Simulation summary

HfPu2Tl3S6 [C2/m, monoclinic]
functional: r2SCAN+rVV10
plasma frequency ωp: 0.74 eV
square root of the mean-square Fermi velocity: 1.02 ×10⁵ m/s
product of electrical resistivity ρ and carrier mean free path λ: 100 ×10⁻¹⁶ Ω m²
minimum unscreened plasma frequency: 0.34 eV
maximum plasma energy ħω_p: 1.09 eV
ρ × λ (best axis): 49.1 ×10⁻¹⁶ Ω m²

Fdd2 PtF4(100) on C2/c SrGa4O7(100), fit 2
functional: r2SCAN+rVV10 with HSE06 band edges
valence-band edge of PtF4 above that of SrGa4O7: -1.12 eV
conduction-band edge of PtF4 above that of SrGa4O7: -2.20 eV

Cu2NaKSe2 [P-3m1, trigonal]
functional: r2SCAN
unit-cell parameter a: 4.131 angstrom
c-axis length: 8.869 angstrom
mass per unit volume: 4.398 g/cm³
⟨dNN⟩: 2.671 angstrom

Y2Mn2Ni15 [R-3m]
functional: r2SCAN
ΔEf: -0.2 eV atom⁻¹

ZnMg3S4 [P-43m, cubic], electrons in the conduction band
functional: HSE06 with spin–orbit coupling
S (900 K, doping 1e+18 cm⁻³): -464 μV K⁻¹
S (900 K, doping 1e+19 cm⁻³): -270 μV K⁻¹
S (900 K, doping 1e+20 cm⁻³): -109 μV K⁻¹

Ir3RuSr8 [Pm-3m, cubic]
functional: HISS
calculated E_gap: 0.0 eV

La2Ir5B4 [Fmmm]
functional: r2SCAN
ΔEf: -0.8 eV atom⁻¹

PrBr2Cl [P21/m, monoclinic]
functional: HSE06
remark: 4f levels left out
calculated Eg^dir: 4.69 eV

AgMn2Ti3 [P4/mmm, tetragonal]
functional: r2SCAN
remark: metallic, and in good metals electrons carry most of the heat
electronic thermal conductivity κe at room temperature estimated using the Wiedemann-Franz law: 25 W/m-K
K/μ: 2.59
longitudinal acoustic velocity: 5.75 km s⁻¹
transverse sound velocity: 2.90 km s⁻¹
Debye sound velocity vD: 3.26 km s⁻¹
θ_Debye: 398 K
minimum lattice thermal conductivity κ_min: 1.1 W/m-K

GaZn3Ni4 [Pmma, orthorhombic]
functional: r2SCAN
C_abs/V of a small sphere in water (400–700 nm): 26 μm²/μm³
C_abs/V of a small sphere in water (700–1350 nm): 5.7 μm²/μm³

SnAu4P10 [R3m, rhombohedral]
functional: r2SCAN with spin–orbit coupling
remark: The undoped crystal's own electrons and holes change the coefficient by 10 μV/K or more up to 10²⁰ per cm³ at 300 K, up to 10²⁰ at 600 K and up to 10²¹ at 900 K, and the second set's often at heavier doping and lower temperature too. Those values, of which some even have their sign reversed, hang on the overlap, and on giving electrons and holes the same relaxation time. r2SCAN can close a real gap. HSE06 gives these bands no gap
intrinsic Seebeck coefficient at room temperature: 0 μV K⁻¹
intrinsic Seebeck coefficient at 600 K: -6 μV K⁻¹
intrinsic Seebeck coefficient at 900 K: -18 μV K⁻¹

Au4AgCu [Cmmm, orthorhombic]
functional: r2SCAN
Cu 3d partial density of states at the Fermi level per eV per Cu atom: 0.11
Ag 4d partial density of states at the Fermi level per eV per Ag atom: 0.059
Au 5d partial density of states at the Fermi level per eV per Au atom: 0.076

Rb2DyBiSe4 [P2/m]
functional: r2SCAN+rVV10
hole effective mass along [100]: 0.36 m₀
b-axis hole effective mass: 2.0 m₀
mh* (⊥ ab plane): 5.2 m₀

Ni6AgSb [P-6m2], on the lattice of Ni6InSb
functional: PBEsol+DMFT
calculated E_gap: 0.0 eV

C12H12Cl3N2Sb [P-1, triclinic]
functional: r2SCAN+rVV10 shifted to the HSE06 gap
refractive index in the long-wavelength limit: 1.85
electronic part of the relative permittivity (εel): 3.43
refractive index at 589 nm: 1.90
double refraction at long wavelengths: 0.219
optical anisotropy Δn (589 nm): 0.243
Abbe number: 22

Ca7GeRu16O48 [P31m], (10-10) surface
functional: r2SCAN
E_surf: 1.5 J/m^2

Sr6ScCrB6O18 [R-3, rhombohedral]
functional: HSE06
calculated E_gap: 5.4 eV

C6H8Ag2N4O6S [P-1]
functional: r2SCAN+rVV10
electron occupation of the 4d subshell per silver atom: 9.9
normalized first moment of the occupied Ag 4d projected density of states about the VBM: -1.83 eV
electron occupation of the 2p subshell per carbon atom: 2.4
normalized first moment of the occupied C 2p projected density of states about the VBM: -6.28 eV
electron occupation of the 2p subshell per oxygen atom: 5.0
normalized first moment of the occupied O 2p projected density of states about the VBM: -3.66 eV

Ga5CrNb12C6 [P-62m, hexagonal]
functional: r2SCAN
ΔEf: -0.5 eV atom⁻¹

SnSr4S5 [I4, tetragonal]
functional: r2SCAN+rVV10
average self-force constant of Sr: 85 N/m
average self-force constant of Sn: 67 N/m
average self-force constant of S: 77 N/m

lanthanum oxyhydride [P4/nmm, tetragonal]
functional: r2SCAN+rVV10
volume: 15 Å^3/atom

glassy iron-boron (72 at.% Fe and 28 at.% B)
functional: r2SCAN
remark: a learned potential made the glass
dens.: 7.18 g/cm³

InRhSc [P-62m, hexagonal]
functional: r2SCAN
reflectivity (450 nm): 52 %
reflectivity (550 nm): 47 %
reflectivity (633 nm): 47 %
reflectivity (650 nm): 46 %

tin carbide [P3m1, trigonal], (0001) biaxial strain, ε = +0.8%
functional: PBEsol
calculated E_gap: 0.8 eV